DFT results

compound & space group & functional & conventional cell volume (8 atoms) [Å³] & volume per atom [Å³] \\
\hline
MoGe & P2_13 & HISS & 119.6 & 14.94 \\